DFT results

Se7TeZn8 (space group F-43m, #216)
functional: r2SCAN with the gap of HSE06, with independent particles
highest principal long-wave refractive index: 2.50
energy of the single oscillator that stands for its dispersion: 5.6 eV